DFT results

Calculations on tetragonal intermetallic MnPd4 in I4/m with r2SCAN meta-GGA yield a fraction of the positive contribution to thermal expansion canceled by modes with negative Grüneisen parameters at 300 K (r2SCAN) of 0.00 % and a mean linear thermal expansion coefficient at 300 K within the full quasi-harmonic approximation (r2SCAN) of 14.0 ppm/K. With r2SCAN meta-GGA, we obtain for hexagonal Y2CuAuSi2 (yttrium copper gold silicide) in P-6m2 an Au–Si nearest-neighbor distance of 2.41 angstrom, a Cu–Si nearest-neighbor distance of 2.41 angstrom and an Y–Si nearest-neighbor distance of 3.07 angstrom. With HSE06 hybrid DFT, we obtain for tetragonal Ba8Zr3Sb4O24 in I4/mmm a magnetization M of 0.00 μB/atom. With HSE06+BSE, we obtain for Na2LiRhH6 in P-3m1 (+0.8% biaxial strain in the (0001) plane) an EX (lowest bright state) of 3.644 eV and a n(589 nm) with excitonic effects of 2.056. Calculations on Zr4Nb4Ni in Cmcm with r2SCAN meta-GGA yield a shear modulus of 31 GPa and a modulus of elasticity of 87 GPa. With r2SCAN+rVV10, we obtain for cubic Na2Se(111) deposited on cubic CdS(110) an ideal work of separation (W_sep) of 0.430 J/m^2, a minimum distance across the interface d_min of 2.62 angstrom and an interfacial dipole of -2.02 eV. With r2SCAN meta-GGA, we obtain for Sc2Fe3Co in P4332 a shear modulus of 73 GPa and a modulus of elasticity of 184 GPa. With r2SCAN+rVV10, we obtain for hexagonal MgB2(10-10) deposited on fluorite ThO2(111), coincidence cell 2 (remark: this method failed a lab check: work of separation) an ideal work of separation (W_sep) of 1.90 J/m^2. Calculations on tetragonal ScMgSi (scandium magnesium silicide) in I4/mmm with r2SCAN meta-GGA yield an average interband dielectric loss factor ε″ over the 800–2500 nm band of 24. Calculations on rhombohedral Sn2O3 (tin oxide) in R-3 with r2SCAN+rVV10 yield an energy of exfoliation of 15.1 meV/Å², an exfoliation energy of 37 meV atom⁻¹ and a monolayer E_vac − E_VBM of 5.90 eV. Calculations on Pb5Se4Te in R3m with r2SCANh+SOC yield a calculated minimum direct energy gap of 1.578 eV. Calculations on monoclinic SnAs (tin arsenide) in C2/m with rev-vdW-DF2 (remark: doubtful: it includes the strain energy of another functional's geometry) yield a formation energy of -0.05 eV atom⁻¹. Calculations on monoclinic Mg2V2O7 (magnesium vanadium oxide) in C2/m with r2SCAN meta-GGA yield a u_rms(Mg) along a at 298 K of 0.093 angstrom, a Mg rms displacement from equilibrium along b, ⟨u_b²⟩^(1/2), at 298 K of 0.083 angstrom, a r.m.s. amplitude of thermal vibration of Mg along the c-axis at T = 298 K of 0.095 angstrom, a u_rms(V) along a at 298 K of 0.123 angstrom, a V rms displacement from equilibrium along b, ⟨u_b²⟩^(1/2), at 298 K of 0.079 angstrom and a r.m.s. amplitude of thermal vibration of V along the c-axis at T = 298 K of 0.083 angstrom. With r2SCAN+rVV10, we obtain for monoclinic C2H8NO2P in P21/c a hull distance of 57 meV atom⁻¹, an E_coh of 4.10 eV atom⁻¹ and a ρ_calc of 1.58 g cm⁻³. Calculations on tetragonal intermetallic Ti2NbPt9 in P4/mmm with r2SCAN meta-GGA yield a mean Bader effective charge QB of Ti of 1.68 e, a mean Bader effective charge QB of Nb of 1.69 e and a mean Bader effective charge QB of Pt of -0.56 e. Calculations on monoclinic SrRh2Sb2 (strontium rhodium antimonide) in C2/m with r2SCAN meta-GGA yield a Sr 4d partial density of states at the Fermi level per eV per Sr atom of 0.21, a Rh 4d partial density of states at the Fermi level per eV per Rh atom of 0.42, a Sb 5s partial density of states at the Fermi level per eV per Sb atom of 0.038 and a Sb 5p partial density of states at the Fermi level per eV per Sb atom of 0.28. With r2SCAN shifted to the HSE06 gap, we obtain for monoclinic LiVTe3O12 in P2 a zero-frequency electronic refractive index of 2.09, an electronic dielectric constant of 4.36, an optical constant n at 589 nm of 2.18, an optical birefringence (λ → ∞) of 0.100, a birefringence at 589 nm of 0.103 and an Abbe's number of 15. With r2SCAN meta-GGA, we obtain for tetragonal intermetallic Sc2Mg3AgAu2 in P-4m2 an absorption cross section per unit volume of a small sphere in water from 400 to 700 nm of 24 μm²/μm³ and an absorption cross section per unit volume of a small sphere in water from 700 to 1350 nm of 6.3 μm²/μm³. With DFT (PBEsol), we obtain for SnHg3S4 in P-43m (remark: doubtful) a ⟨ε∞⟩ of 10.44 and a long-wavelength index of refraction (isotropic average) of 3.230. With r2SCAN shifted to the HSE06 gap, we obtain for orthorhombic Ac2MgMnS5 (actinium magnesium manganese sulfide) in Cmc21 a zero-frequency electronic refractive index of 2.41, an electronic dielectric constant of 5.81, an optical constant n at 589 nm of 2.53, an optical birefringence (λ → ∞) of 0.034, a birefringence at 589 nm of 0.033 and a lowest photon energy with direct absorption coefficient α_dir ≥ 1 μm⁻¹ of 3.16 eV. With r2SCAN meta-GGA, we obtain for orthorhombic IrGe2 (iridium germanide) in Pnnm a cell volume per atom of 17.1 Å³ per atom. With r2SCAN meta-GGA, we obtain for TiFeNiIr in Pmmm a B0 of 212 GPa. Calculations on Sr2GeI6 in R-3m with r2SCAN+D3(BJ) yield a lowest optical-branch frequency at the BZ center (negative for an imaginary mode) of -49.48 1/cm. With r2SCAN+U, we obtain for monoclinic Ni2V2O7 (nickel vanadium oxide) in P21/c an electron band mass of 7.50 m_0.